orthorhombic IrCu₂Al₃ (Cmmm) by PET-MAD-S 1.6 (machine-learned potential) → unit cell volume 157.3 Å³, number of formula units Z 2
monoclinic BaZrSnO₅ (C2/m) by DFT (r2SCAN) → unit cell volume (Z = 8) 891.5 Å³, volume per atom 13.93 Å³
NiAs-type magnesium sulfide by DFT-PBEsol → unit cell volume 69.94 Å³, number of formula units Z 2
tetragonal ZrIr₂Ga (I4/mmm) by OFR2 → unit cell volume (8 atoms) 124.9 Å³
rhombohedral Zr₂PdAl₃ (R3̄m) by DFT-PBEsol → unit cell volume (hexagonal axes, 18 atoms) 306.4 Å³
trigonal MnSb₁₀Te₇ (P3̄m1) by r2SCAN+rVV10 → unit cell volume (Z = 2) 1116 Å³
trigonal Ta₂HfGe₃C₆ (P3m1) by MACE-MPA-0 (machine-learned potential) → unit cell volume (12 atoms) 160.3 Å³
SrNi2Mg3 (P6/mmm) by BLYP → unit cell volume (6 atoms) 129.3 Å³
In4AlP4As (R3m) by DFT-PBEsol → unit cell volume (hexagonal axes) 746.4 Å³, number of formula units Z 3, volume per atom 24.88 Å³
monoclinic BaSrZnB₂O₆ (Cm) by DFT (r2SCAN) → unit cell volume 266.7 Å³, number of atoms in the cell 22, volume per atom 12.12 Å³
monoclinic LuSbO₄ (P2₁/c) by DFT (r2SCAN) → unit cell volume 152.1 Å³, number of atoms in the cell 12, volume per atom 12.68 Å³
RuP (Pnma) by DFT (r2SCAN) → unit cell volume 107.8 Å³, number of formula units Z 4